Calculated properties

formula, space group, case, functional, remark, result
Ag₂CdGeTe₃Se, Cm, -, r²SCAN with spin–orbit coupling, "The undoped crystal's own electrons and holes change the coefficient by 10 μV/K or more up to 10¹⁸ per cm³ at 300 K, up to 10¹⁹ at 600 K and up to 10²⁰ at 900 K, and the second set's often at heavier doping and lower temperature too. Those values, of which some even have their sign reversed, hang on the gap, and on giving electrons and holes the same relaxation time. r2SCAN usually makes a gap too narrow. HSE06 gives these bands a gap of 0.50 eV", Seebeck coefficient along the most conductive principal axis at room temperature without doping -47 μV/K; Seebeck coefficient along the most conductive principal axis at 600 K without doping -38 μV/K; Seebeck coefficient along the most conductive principal axis at 900 K without doping -18 μV/K; zero-doping Seebeck coefficient at room temperature in the second most conductive principal direction -238 μV/K; zero-doping Seebeck coefficient at 600 K in the second most conductive principal direction -134 μV/K; zero-doping Seebeck coefficient at 900 K in the second most conductive principal direction -167 μV/K
Ca₃Ag₄Sn₇, C2/m, -, r2SCAN meta-GGA, -, formation energy from the elements -0.30 eV atom⁻¹
ordered Cd₀.₅Zn₀.₅O, Cm, -, r2SCAN meta-GGA, -, "bulk-to-shear modulus ratio 3.84; compressional wave velocity 5.18 km/s; shear wave velocity 2.28 km/s; average sound velocity 2.57 km/s; θ_Debye 325 K; κph,min 0.98 W/m-K"
Co₂RhAl₃, P4/mmm, -, r²SCAN+rVV10, -, electronic density of states near the Fermi level (within about 0.2 eV) 0.290 states/eV per atom; spin polarization P close to the Fermi level 40.72 %; largest single-site spin moment (m_max) 0.423 μB
Y₂ScN₃, P-3m1, -, r²SCAN with spin–orbit coupling, "The undoped crystal's own electrons and holes change the coefficient by 10 μV/K or more up to 10¹⁹ per cm³ at 600 K and up to 10¹⁹ at 900 K, and the second set's often at heavier doping and lower temperature too. Those values, of which some even have their sign reversed, hang on the gap, and on giving electrons and holes the same relaxation time. r2SCAN usually makes a gap too narrow. HSE06 gives these bands a gap of 0.98 eV", 300 K intrinsic carrier concentration 2.3e+15 per cm³; 600 K intrinsic carrier concentration 6.2e+17 per cm³; 900 K intrinsic carrier concentration 5.5e+18 per cm³
TbPdGa, Pnma, -, r2SCAN meta-GGA, -, minimum palladium–gallium bond distance d_min 2.59 Å; minimum terbium–palladium bond distance d_min 2.90 Å
NaFe(SO4)2, C2/m, -, r²SCAN+U, -, shear modulus of elasticity 31.8 GPa; Young's modulus E 76.7 GPa; ν 0.21; density ρ 3.04 g/cm^3; K 33.6 GPa; universal anisotropy index A^U 1.8
Zr₃Mn₈Zn, P3m1, -, r2SCAN meta-GGA, -, plasma frequency 1.06 eV; root mean square (RMS) electron velocity on the Fermi surface 0.99 ×10⁵ m/s; ρ0λ product 48.4 ×10⁻¹⁶ Ω m²; smallest intraband plasma frequency 0.97 eV; maximum Drude plasma frequency 1.10 eV; product of resistivity and electron mean free path along the most favourable axis 45.6 ×10⁻¹⁶ Ω m²
Sc₅GeS₅, C2/m, "(100) slab, 11.0 Å film", DFT-LDA, -, workfunction 3.93 eV
ordered InP₀.₇₅As₀.₂₅, Pmm2, "neutral In vacancy defect (next to 1 As and 3 P), 32-atom cell", r2SCAN meta-GGA, -, average outward breathing displacement of the defect's nearest neighbours -0.193 Å; maximum host-atom displacement 0.354 Å
Ba3HfZr2As6, C2/m, on the lattice of Ba3HfZr2P6, r²SCAN+SOC, -, electronic density of states near the Fermi level (within about 0.4 eV) 0.165 states/eV per atom
Pnma Ni2Si(101) on R-3m Bi2GeTe4(0001), -, -, r²SCAN+rVV10 with HSE06 band edges, this method failed a lab check: a barrier's change between two metals on one substrate, p-type Schottky barrier 0.474 eV